Computed values

CuGe2NdRh [I-4m2] was studied in r2SCAN, where its volume of the conventional unit cell equals 179.2 Å³ and its number of atoms in the cell equals 10.
Within PBE, Fe4GeSi4 [P21/m] is found to have a volume of the conventional unit cell of 228.2 Å³, a number of formula units Z of 2 and a volume per atom of 12.68 Å³.